DFT results

Crystal  Space group  Case  Method  Remark  Result  expt.
trigonal ZrSeTe  P-3m1, #164  -  GW (G0W0@PBE)  -  N(E) within ~0.2 eV of EF 0.181 states/eV per atom  -
trigonal Mg2Y3Sn  P-3m1, #164  -1.2% equibiaxial strain in (0001)  rSCAN  -  N(E) within ~0.2 eV of EF 0.600 states/eV per atom  -
In4AlPSb4  R3m  -  GGA-PBEsol  -  N(E) within ~0.2 eV of EF 0.048 states/eV per atom; GH 21.66 GPa; Young's modulus (Voigt–Reuss–Hill average) 56.38 GPa; C11 77.46 GPa; C12 33.28 GPa; C13 28.48 GPa  -
Mn6NiBi2  P-62m  -1% biaxial strain in the (10-10) plane  GGA-PBEsol  -  N(E) within ~0.2 eV of EF 0.607 states/eV per atom; max. atomic spin moment ms 3.290 μ_B; ΔE vs. the undeformed cell 0.840 meV per atom; mean in-plane stress σ∥ (positive = tensile) -0.945 GPa  -
orthorhombic TiRu2AgAl2  Cmmm, #65  cell parameters taken from TiRu2RhAl2  r2SCAN+SOC  -  N(E) within ~0.2 eV of EF 0.526 states/eV per atom  -
tetragonal Sc5OsPd4  P4/mmm, #123  -  r²SCAN  -  N(E) within ~0.2 eV of EF 0.483 states/eV per atom; GH 51.46 GPa; Young's modulus (Voigt–Reuss–Hill average) 136.3 GPa; C11 206.8 GPa; C12 89.73 GPa; C13 96.14 GPa  -
hexagonal CaYPt4In2  P-6m2, #187  (11-20) surface, 11.3 Å thick film  r²SCAN  doubtful  N(E) within ~0.2 eV of EF 0.370 states/eV per atom  -
FeCu4S4  I-42m  at 3 GPa  r2SCAN+rVV10  -  N(E) within ~0.2 eV of EF 0.297 states/eV per atom; electron spin polarization in an energy window around EF 95.40 %; max. atomic spin moment ms 3.214 μ_B  -
TiAl3  -  film with its surfaces parallel to the (111) planes, t ≈ 9 Å, outermost Al atoms replaced with Ir  LDA (VWN)  -  N(E) within ~0.2 eV of EF 0.757 states/eV per atom  -
tetragonal CoPt2  I4/mmm, #139  -  WC  -  N(E) within ~0.2 eV of EF 0.905 states/eV per atom; Fermi velocity averaged over the Fermi surface 4.466 10⁵ m/s; electron spin polarization in an energy window around EF -46.17 %; max. atomic spin moment ms 1.959 μ_B  -
WRu8  I4/mmm  -  WC  -  N(E) within ~0.2 eV of EF 1.124 states/eV per atom  -
orthorhombic YGe  Pnma, #62  (100) surface, 15.8 Å thick film  r²SCAN  -  N(E) within ~0.2 eV of EF 0.582 states/eV per atom  -
orthorhombic Pb3LaSe4  Cmmm, #65  -  r2SCAN+rVV10  -  N(E) within ~0.2 eV of EF 0.368 states/eV per atom  -
orthorhombic UPt  Cmcm, #63  (001) surface, 4.0 Å thick film  GGA-PBEsol  -  N(E) within ~0.2 eV of EF 3.033 states/eV per atom; electron spin polarization in an energy window around EF 59.63 %  -
monoclinic Sc3Se2S2  C2/m, #12  -  WC  -  N(E) within ~0.2 eV of EF 0.300 states/eV per atom  -
orthorhombic CoMo3  Immm, #71  -  LDA+SOC  -  N(E) within ~0.2 eV of EF 1.241 states/eV per atom; max. atomic spin moment ms 0.894 μ_B; magnitude of the largest atomic orbital magnetic moment 0.053 μ_B  -
tetragonal Bi2GeS  I-42d, #122  cell parameters taken from Tl2GeS  GGA-PBEsol  -  N(E) within ~0.2 eV of EF 0.509 states/eV per atom  -
MgScV2N  P4/mmm  -  optB88-vdW  -  N(E) within ~0.2 eV of EF 0.839 states/eV per atom  -
LaNi2In  R-3m  -  MS-PBEl  -  N(E) within ~0.2 eV of EF 0.740 states/eV per atom; Fermi velocity averaged over the Fermi surface 3.982 10⁵ m/s  -
Ni5GaSe2  I4/mmm  -  rVV10  -  N(E) within ~0.2 eV of EF 0.584 states/eV per atom  -
Y3PSb2  P-3m1  +1.5% biaxial strain in the (0001) plane  HSE  -  N(E) within ~0.2 eV of EF 0.099 states/eV per atom; ΔE vs. the undeformed cell 4.120 meV per atom; mean in-plane stress σ∥ (positive = tensile) 1.666 GPa  -
L12 CrPt3  -  +3% equibiaxial strain in (110)  BEEF-vdW  -  N(E) within ~0.2 eV of EF 1.275 states/eV per atom; Fermi velocity averaged over the Fermi surface 3.035 10⁵ m/s; electron spin polarization in an energy window around EF 55.17 %; max. atomic spin moment ms 2.858 μ_B  unstrained CrPt3 (Pm-3m): ordered moment = 2.22 μB (for Cr, 300 K, ordered alloy)
tetragonal Ti4C3N  P4/mmm, #123  -  rSCAN  -  N(E) within ~0.2 eV of EF 0.226 states/eV per atom  -
NbRh2Cu  P4/mmm  -  MS2  -  N(E) within ~0.2 eV of EF 0.244 states/eV per atom; Fermi velocity averaged over the Fermi surface 4.992 10⁵ m/s  -
ZnSc2Au  Fm-3m  -  WC  -  N(E) within ~0.2 eV of EF 0.741 states/eV per atom; Fermi velocity averaged over the Fermi surface 3.904 10⁵ m/s  -
orthorhombic CaLaNiCu  Amm2, #38  -  MS0  -  N(E) within ~0.2 eV of EF 0.719 states/eV per atom; Fermi velocity averaged over the Fermi surface 3.613 10⁵ m/s  -
monoclinic Al4S3Se2Te  Cm, #8  -  HSE06+D3(BJ)  -  N(E) within ~0.2 eV of EF 0.080 states/eV per atom  -
Zr3C2N  P-3m1  (10-10) surface, 5.7 Å film  GGA-PBEsol  -  N(E) within ~0.2 eV of EF 0.690 states/eV per atom  -
trigonal CoCu2In2  P3m1, #156  -  PBEsol+SOC  -  N(E) within ~0.2 eV of EF 0.738 states/eV per atom; magnitude of the largest atomic orbital magnetic moment 0.070 μ_B  -
gamma-TiAl  -  uniaxially strained by +1.5% along [110]  r2SCAN+rVV10  -  N(E) within ~0.2 eV of EF 0.811 states/eV per atom; Fermi velocity averaged over the Fermi surface 4.027 10⁵ m/s; ΔE vs. the undeformed cell 1.553 meV per atom; stress along the uniaxial loading direction (positive for tension) 2.203 GPa  -
orthorhombic LaCuC2  Cmcm, #63  -  GGA-PBEsol  -  N(E) within ~0.2 eV of EF 0.210 states/eV per atom  -
ZrSnTe4  P2/m  -  LDA  doubtful  N(E) within ~0.2 eV of EF 0.475 states/eV per atom  -